Formula & Symmetry & Method & Result \\
\hline
GaPtSr & P-6m2, hexagonal & PET-OMAD-S (machine-learned potential) & volume of the unit cell (Z = 1) 70.88 Å³; volume per atom 23.63 Å³ \\
GaAlIn2Te4 & I-42m, tetragonal & BEEF-vdW & volume of the unit cell 525.1 Å³; number of formula units Z 2 \\
Pd2LaSiP & I4mm, tetragonal & optB86b-vdW & volume of the unit cell 178.1 Å³; number of atoms in the cell 10 \\
B5PAs2Sb2 & Imm2, orthorhombic & MS2 & volume of the unit cell 296.4 Å³; number of formula units Z 2; volume per atom 14.82 Å³ \\
Ti3O4F & Cmcm, orthorhombic & DFT-PBEsol & volume of the unit cell (32 atoms) 377.0 Å³ \\
ordered HgSe0.5Te0.5 & R3m, rhombohedral & Stillinger-Weber (force field) & volume of the unit cell (hexagonal axes) 740.1 Å³; number of atoms in the cell 24; volume per atom 30.84 Å³ \\
MgScPtCu & F-43m & r2SCAN-L & volume of the unit cell 263.3 Å³; number of atoms in the cell 16 \\
KAgSe & P63/mmc & r2SCAN+rVV10 & volume of the unit cell 158.6 Å³; number of atoms in the cell 6; volume per atom 26.43 Å³ \\
ordered CsFe2Sb0.5P1.5 & Amm2, orthorhombic & DFT-r2SCAN & volume of the unit cell 443.3 Å³; number of atoms in the cell 20; volume per atom 22.17 Å³ \\
Ga2Sc & Imma, orthorhombic & DFT-r2SCAN & volume of the unit cell (12 atoms) 212.4 Å³ \\
TiZrCr2N4 & Pmm2, orthorhombic & MACE-MPA-0 (machine-learned potential) & volume of the unit cell 77.41 Å³; number of formula units Z 1; volume per atom 9.676 Å³ \\
BePb3S4 & P4/mmm, tetragonal & MS-B86bl & volume of the unit cell (Z = 1) 202.8 Å³ \\
K3AgO2 & Ibam & DFT-PBEsol & volume of the unit cell 481.5 Å³; number of formula units Z 4; volume per atom 20.06 Å³ \\
Zr3Si & I4/mmm, tetragonal & SevenNet-0 (machine-learned potential) & volume of the unit cell (8 atoms) 162.3 Å³; volume per atom 20.29 Å³ \\
ordered InSe0.5S0.5 & R3m, rhombohedral & DFT-HSE06 & volume of the unit cell (hexagonal axes) 301.0 Å³; number of atoms in the cell 12 \\
HfTaIn4 & P4/mmm & MACE-MPA-0 (machine-learned potential) & volume of the unit cell (Z = 1) 134.7 Å³ \\